Compound & Symmetry & Case & Theory & Remark & Result \\
\hline
ScZr$_5$ & #38 & - & r2SCAN & - & interband ε2 (3 eV) 15; interband ε2 (5 eV) 7.7 \\
film of tetragonal AlGaAs$_2$(100) [zincblende (110)] on rhombohedral CaPdF$_6$(01$\bar{1}$2) & - & - & r2SCAN+rVV10 with HSE06 band edges & - & valence offset (film less substrate) 3.21 eV; conduction offset (film less substrate) 0.52 eV \\
tetragonal zircon bismuth vanadium tetraoxide & - & p-type conduction & HSE06+SOC & - & highest power factor over relaxation time (300 K) 9.8 ×10¹⁰ W/(m K² s); highest power factor over relaxation time (600 K) 27 ×10¹⁰ W/(m K² s); highest power factor over relaxation time (900 K) 42 ×10¹⁰ W/(m K² s) \\
Y2Ni12As7 & P-6 & - & r2SCAN & - & elastic constant (C11) 242 GPa; elastic constant (C12) 133 GPa; elastic constant (C13) 113 GPa; elastic constant (C33) 232 GPa; elastic constant (C44) 47.7 GPa \\
non-crystalline Si$_{34.4}$Sr$_{3.8}$O$_{40.2}$N$_{21.6}$ & - & - & r2SCAN & a learned potential made the glass & calculated gap with tail states 3.542 eV \\
a-W-B (21 at.% B, balance W) & - & - & r2SCAN & a learned potential made the glass & harmonic heat capacity (100 K) 0.0971 J/(g K); harmonic heat capacity (150 K) 0.120 J/(g K); harmonic heat capacity (200 K) 0.134 J/(g K); harmonic heat capacity (250 K) 0.143 J/(g K); harmonic heat capacity (300 K) 0.149 J/(g K); harmonic heat capacity (400 K) 0.156 J/(g K) \\
L12 Ni$_3$Ge (100) & #221 & NiGe termination above 2 Ni & r2SCAN & - & work function 4.49 eV \\
GeAs$_4$Se$_8$ & #216 & p-type conduction & r2SCAN+SOC & The undoped crystal's own electrons and holes change the coefficient by 10 μV/K or more up to 10¹⁸ per cm³ at 600 K and up to 10¹⁹ at 900 K, and the second set's often at heavier doping and lower temperature too. Those values, of which some even have their sign reversed, hang on the gap, and on giving electrons and holes the same relaxation time. r2SCAN usually makes a gap too narrow. HSE06 gives these bands a gap of 0.85 eV & Seebeck coefficient at 600 K (doping 1e+18 per cm³) 275 μV/K; Seebeck coefficient at 600 K (doping 1e+19 per cm³) 473 μV/K; Seebeck coefficient at 600 K (doping 1e+20 per cm³) 286 μV/K; Seebeck coefficient at 600 K (doping 1e+21 per cm³) 108 μV/K \\
Ca$_5$P$_4$ & #64 & - & r2SCAN & - & hole mass (along c) 0.45 m_e; hole mass (along b) 0.68 m_e; hole mass (along a) 4.6 m_e \\
La$_2$RuOsP$_2$O$_2$ & #115 & - & r2SCAN & - & quadrupole coupling size (Ru) 72.3 MHz; highest NQR line (Ru) 21.7 MHz; field gradient Vzz (P) -3.06 ×10²¹ V/m²; field gradient's asymmetry (P) 0.04 \\
sodium hydroselenide (NaHSe) & #11 & - & HSE06 & - & calculated band gap 3.51 eV \\
Sr$_4$CdHgAs$_4$ & #8 & +1% isotropic strain within the (001) plane & PBEsol & - & volume 28.2 Å³ per atom \\
Ag(001) on LaGaO3(120) (orthorhombic perovskite structure) & - & - & r2SCAN+rVV10 & this method failed a lab check: a work of adhesion's change between two substrates & work of separation 0.80 J/m²; work of adhesion (at most twice the metal's surface energy) 0.80 J/m²; contact angle 113 degrees \\
PaOBr & #12 & - & r2SCAN+rVV10 & - & quadrupole coupling size (Br) 25.3 MHz; highest NQR line (Br) 12.7 MHz \\
RbLiLa$_2$Te$_4$ & #63 & - & r2SCAN+rVV10 & - & nearest neighbours (Li–Te) 2.74 Å; nearest neighbours (La–Te) 3.19 Å; nearest neighbours (Rb–Te) 3.62 Å \\
orthorhombic FeSe$_2$(001) on top of tetragonal NbO$_2$(100) & - & - & r2SCAN+rVV10 & - & work of separation 0.73 J/m²; shortest distance across 2.35 Å; interface dipole 1.14 eV \\